Q: What does r²SCAN give for α-ThSi2-type CaSi2?
A: The magnetic moment per atom is 0.00 μB per atom.

Task: estimate the HSE06+D3 result for SrHBr (P4/nmm).
Answer: magnetic moment per atom 0.00 μB per atom

Q: What does r²SCAN give for InSbO4 (Cmmm)?
A: The magnetic moment per atom is 0.00 μB per atom.

Task: estimate the r²SCAN result for CsGaH4 (Imm2).
Answer: magnetic moment per atom 0.00 μB per atom

Task: estimate the r²SCAN result for TlCu2Br3 (Cmcm).
Answer: magnetic moment per atom 0.00 μB per atom

Q: What does HSE give for Cu2WO4 (Imm2)?
A: The magnetic moment per atom is 0.00 μB per atom.

Q: What does r2SCAN+D4 give for Rh2HfS6 (P-31m)?
A: The magnetic moment per atom is 0.00 μB per atom.

Q: What does r2SCAN+U give for CrSbO4 (P21/c)?
A: The magnetic moment per atom is 0.00 μB per atom.

Task: estimate the GGA-PBE result for tetragonal Ag2HgI4.
Answer: magnetic moment per atom 0.00 μB per atom

Q: What does r2SCAN+D4 give for GeSbH4Cl3 (R3m)?
A: The magnetic moment per atom is 0.00 μB per atom.

Q: What does r²SCAN give for BaAuBi (P63/mmc)?
A: The magnetic moment per atom is 0.00 μB per atom.

Task: estimate the r2SCAN+rVV10 result for Ca4In5N4 (I4/mmm).
Answer: magnetic moment per atom 0.00 μB per atom

Task: estimate the r²SCAN result for MgO (F-43m).
Answer: magnetic moment per atom 0.00 μB per atom

Q: What does r2SCAN+rVV10 give for KBa(BH4)2 (R-3m)?
A: The magnetic moment per atom is 0.00 μB per atom.

Q: What does r²SCAN give for FeNiP4 (Pc)?
A: The magnetic moment per atom is 0.00 μB per atom.

Task: estimate the r²SCAN result for Rb2LiSb (P63/mmc).
Answer: magnetic moment per atom 0.00 μB per atom